Calculated properties

- rhombohedral Be1 Cl3 K1 (R3m): HSE06 unit cell volume (hexagonal axes, Z = 3) 440.2 Å³
- monoclinic Nb1 S1 Se1 (C2/m): r2SCAN+D3(BJ) cell volume V (24 atoms) 495.1 Å³
- monoclinic Ba3 Cd1 Rh6 Zn2 (C2/m): r2SCAN cell volume 581.0 Å³, number of formula units Z 2
- Pb3HgSTe3 (R3m): LDA conventional cell volume (hexagonal axes, 24 atoms) 695.5 Å³
- rhombohedral Ta3 W4 (R3): EAM (force field) cell volume (hexagonal axes, 21 atoms) 349.7 Å³, volume per atom 16.65 Å³
- monoclinic Si4 Ti1 Zr3 (Pm): r2SCAN-L cell volume 135.7 Å³, number of atoms in the cell 8, volume per atom 16.97 Å³
- khatyrkite (copper dialuminide): r2SCAN, at 300 K with vibrations unit cell volume 175.6 Å³, number of atoms in the cell 12, volume per atom 14.63 Å³
- monoclinic Ag3 In4 (C2/m): TM unit-cell volume 316.6 Å³, number of formula units Z 2
- rhombohedral As3 B7 Bi4 (R3m): PET-OMAD-S (machine-learned potential) cell volume V (hexagonal axes, 42 atoms) 724.8 Å³
- monoclinic O5 Se1 U1 (P2₁/m): r2SCAN+D3(BJ)-ATM volume of the conventional unit cell (14 atoms) 212.5 Å³, volume per atom 15.18 Å³
- tetragonal I7 In2 K2 Rb1 Tl2 (I4/mmm): HSE06 volume of the unit cell 1277 Å³, number of atoms in the cell 28
- tetragonal hafnium dihydride: r2SCAN unit-cell volume 51.72 Å³, number of formula units Z 2, volume per atom 8.620 Å³
- triclinic C₈H₁₁NO₇ (P1̄): r2SCAN+rVV10 unit cell volume 443.3 Å³, number of formula units Z 2, volume per atom 8.210 Å³
- trigonal La2 O3 Y1 (P3̄m1): r2SCAN cell volume V (6 atoms) 95.82 Å³
- monoclinic Al7 As7 In1 P1 (Cm): PET-MAD-S 1.6 (machine-learned potential) unit cell volume 743.3 Å³, number of atoms in the cell 32, volume per atom 23.23 Å³
- cubic Laves phase SrPd2 (Fd-3m): PBEsol unit cell volume 471.1 Å³, number of atoms in the cell 24
- Mn3Co2Ni7 (P2/m): MEAM (force field) unit cell volume (Z = 1) 135.2 Å³, volume per atom 11.27 Å³
- orthorhombic Ge1 Sc3 Se2 (Immm): r2SCAN unit cell volume (Z = 2) 247.9 Å³
- orthorhombic Cd3 Hg1 S3 Se1 (Amm2): MS2 cell volume (16 atoms) 422.0 Å³
- Sc3CuNi2 (P4/mmm): r2SCAN+rVV10 volume of the conventional unit cell 95.20 Å³, number of atoms in the cell 6, volume per atom 15.87 Å³
- monoclinic Cr3 Cs1 Se8 V2 (C2/m): r2SCAN unit cell volume (Z = 2) 618.2 Å³
- monoclinic Ge5 N8 Si1 (Pm): PET-OMAD-S (machine-learned potential) cell volume V 168.5 Å³, number of atoms in the cell 14, volume per atom 12.04 Å³
- Cr3Si-type triniobium aluminide: r2SCAN+SOC unit cell volume 139.4 Å³, number of formula units Z 2
- cubic Hf1 O3 Ra1 (Pm3̄m): HSE06 cell volume V (Z = 1) 74.80 Å³